Calculated properties

DFT-r2SCAN run on orthorhombic intermetallic YMnGa [Pnma] finished: per-atom electron population of the occupied Ga(4p) states = 2.9, Ga 4p-band center vs. E_F (occupied states) = -2.00 eV
MS-B86bl run on hexagonal Mo4AgGeC2 [P-6m2] finished: average DOS within approximately ±0.2 eV of the Fermi level = 0.528 states/eV per atom
DFT-r2SCAN run on monoclinic strontium magnesium fluoride [P2_1/c] finished: splitting of the top two valence bands = 0.00 eV
DFT-r2SCAN run on cubic Ba2ScVO6 (barium scandium vanadium oxide) [Fm-3m] finished: E_form = -3.2 eV atom⁻¹
HISS run on CaOBr, Te-on-Br substitution in a sheet, 1 out of 8 (remark: doubtful) finished: EA = 5.7 eV
r2SCAN+rVV10 run on P-4m2 HgCdTe2 (112) [zincblende (110)]/Amm2 La4O4Se3 (110) stack finished: interfacial work of separation = 0.72 J m⁻², minimum distance across the interface d_min = 2.14 Å, interfacial dipole energy = 1.12 eV
DFT-r2SCAN run on NbV2Rh [Ama2] finished: imaginary dielectric function ε_2 (interband only) at 3 eV = 17, imaginary dielectric function ε_2 (interband only) at 5 eV = 13
DFT-PBEsol run on tetragonal silver zinc phosphate [I-4], biaxial ε_∥ = -1.6%, (001) plane finished: lowest q = 0 optical phonon frequency ν_opt (minus sign if imaginary) = 73.93 1/cm, relative permittivity ε_r (electronic contribution, averaged over directions) = 3.156, n_∞ (orientational average) = 1.776, optical anisotropy Δn (n_e − n_o) = 0.002